DFT results

Pt, at a pressure of 6 GPa / PBEsol / EPC constant λ: 0.511 / electron mean free path at 300 K: 6.369 nm [observed: Pt (Fm-3m) at ambient pressure: electron–phonon coupling constant 0.6 (empirical, from tunnelling, Tc and specific heat)]
B1 ZrN, at a pressure of 10 GPa / r2SCAN / EPC constant λ: 0.782 / electron mean free path at 300 K: 5.484 nm [observed: ZrN (Fm-3m) at ambient pressure: electron–phonon coupling constant 0.67]